Simulation summary

Compound	Symmetry	Method	Result
ZnCu2PdY4	No. 166	PBEsol	cell volume V (hexagonal axes) 496.7 Å³; number of atoms in the cell 24
FePtPdNi	Pmmm	PET-OMat-S (machine-learned potential)	cell volume V 54.36 Å³; number of formula units Z 1; volume per atom 13.59 Å³